1. CuPt-ordered In0.5Ga0.5P, chromium-on-gallium substitution (Cr_Ga): r²SCAN with HSE06 band edges unpaired electron number in the q = +1 state 2, unpaired electron number in the q = 0 state 3, unpaired electron number in the q = -1 state 4
2. Y2CSe [R3m], absolute temperature 600 K: DFT-r2SCAN lattice thermal conductivity 4.4 W m⁻¹ K⁻¹, lattice thermal conductivity without isotope scattering 4.5 W m⁻¹ K⁻¹, κph with boundary scattering for 100 nm grains 3.6 W m⁻¹ K⁻¹, phonon thermal diffusivity Dph 2.2 mm²/s, isochoric heat capacity per unit volume 1.98 MJ/(m³ K), heat-capacity-weighted anharmonic linewidth (% of frequency) 3.6
3. Sr2MoO5 [C2/m]: DFT-r2SCAN calculated VBM–CBM gap 2.6 eV
4. TiTa2S6 [P-31m]: r²SCAN+rVV10 bulk modulus K 47 GPa
5. C20H14CdO10 [P-1]: r²SCAN+rVV10 electron effective mass m* 9.80 m_e
6. KTl2TaS4 [Pmn2_1]: r²SCAN+rVV10 formation energy relative to the convex hull 61 meV per atom, cohesive energy 4.24 eV/atom, density ρ 4.98 g cm⁻³, formation energy per atom including spin-orbit coupling -0.922 eV/atom
7. CaLaON [Pbcm]: DFT-r2SCAN average Bader charge of Ca 1.51 e, average Bader charge of La 1.83 e, average Bader charge of O -1.50 e, average Bader charge of N -1.84 e
8. BaSi2P2 [P42mc], P vacancy: DD-RSH-CAM (+/0) thermodynamic transition level above the valence band edge 0.59 eV, (+/0) thermodynamic transition level below the conduction band edge 0.73 eV, (0/-) thermodynamic transition level above the valence band edge 0.84 eV, (0/-) thermodynamic transition level below the conduction band edge 0.48 eV
9. Tl3La2DyTe6 [C2/m]: DFT-HSE06 (remark: 4f levels left out) calculated VBM–CBM gap 1.2 eV
10. Rh2In2Ga [P4/mbm]: DFT-r2SCAN Ga-site Vzz 15.1 ×10²¹ V/m², Ga-site field-gradient asymmetry parameter 0.00, absolute value of eQV_zz/h at the gallium nucleus 62.4 MHz, highest pure quadrupole resonance frequency of gallium 31.2 MHz
11. In2Ga(321) surface [I4/mcm]: r²SCAN+rVV10 surface energy γ 0.6 J m-2
12. Rh4PtAl5 [P4/mmm]: DFT-r2SCAN density of states within about 0.4 eV of the Fermi energy 0.297 states/eV per atom
13. Na2NiVF7 [Imma]: DFT-HSE06 calculated Eg (direct) 3.64 eV
14. MgSc6VN8 [Fm-3m], double counting: following, bands: r2scan, kelvin: 600: r²SCAN+DMFT at 600 K magnetic-ion character at the poorer band edge in DMFT, set to 0 if gapless or if a wide band determines the gap 0.00 %
15. CsCuZrSeS2 [Cmcm]: r²SCAN with spin–orbit coupling SOC-corrected r2SCAN band gap 0.64 eV
16. La4GaBiO [Cmcm]: r²SCAN+rVV10 Ga atomic magnetic moment μ(Ga) -0.07 μB
17. ZrGaAl2 [I4/mmm], at 10 GPa: MACE-MPA-0 (machine-learned potential) volume per atom 16 Å³ per atom
18. Sc2Au3Ga5 [Cmc2_1]: DFT-r2SCAN bulk modulus K 109 GPa
19. Mg5Sc3 [I4/mmm]: DFT-r2SCAN volume per atom 23 Å³ per atom
20. Sc2Ti3Si4 [P21/c]: DFT-r2SCAN (remark: metallic, and in good metals electrons carry most of the heat) Wiedemann–Franz electronic thermal conductivity at 300 K 11 W m⁻¹ K⁻¹, B/G ratio 1.43, longitudinal elastic wave velocity (vl) 8.02 km s⁻¹, transverse acoustic velocity 4.83 km s⁻¹, vm 5.34 km s⁻¹, Debye temp. 626 K, κ_min 1.5 W m⁻¹ K⁻¹
21. FeRu3Ga2 [P4/mmm]: DFT-r2SCAN average Bader charge of Fe 0.58 e, average Bader charge of Ru -0.55 e, average Bader charge of Ga 0.53 e
22. TaMo4N3 [P-6m2], (10-12) surface: DFT-r2SCAN surface energy γ 3.0 J m-2
23. TaFe3 [R3m]: DFT-r2SCAN total spin moment (SOC included) 6.54 μB per formula unit
24. Zr4Zn2O [C2/m]: DFT-r2SCAN F_vib(50 K) 34 meV per atom, F_vib(100 K) 31 meV per atom, F_vib(200 K) 14 meV per atom, F_vib(298 K) -14 meV per atom, F_vib(600 K) -142 meV per atom, F_vib(1000 K) -371 meV per atom
25. Zr6Pd7Al16 [Fm-3m]: DFT-r2SCAN electrical resistivity at 300 K 49 uOhm cm
26. SrZr(PO4)2 [C2/m]: DFT-r2SCAN E_f -3.1 eV/atom
27. Ba2CaAu [R3m]: vdW-DF-C09 density of states within about 0.4 eV of the Fermi energy 0.885 states/eV per atom
28. Zr3SiC [Pm-3m]: DFT-r2SCAN volume per atom 18 Å³ per atom
29. NiRhIrPd [P4mm]: DFT-r2SCAN normalized volume derivative of the magnetic moment, (V/M)(dM/dV) 4.37, bulk modulus (K) 241 GPa
30. Bi3NiMn2O9 [C2/c]: r²SCAN+U saturation magnetisation μ_0M_s 0.60 T, spin polarization at EF 100 %
31. Ba4RhO [P2/m]: r²SCAN+rVV10 Rh-site Vzz 6.47 ×10²¹ V/m², Rh-site field-gradient asymmetry parameter 0.05, O-site Vzz -1.71 ×10²¹ V/m², O-site field-gradient asymmetry parameter 0.14, absolute value of eQV_zz/h at the oxygen nucleus 1.06 MHz, highest pure quadrupole resonance frequency of oxygen 0.317 MHz
32. AuSiF6 [P-1], absolute temperature 300 K: r²SCAN+rVV10 size of cubic forces relative to harmonic forces in per cent for classical thermal motion 16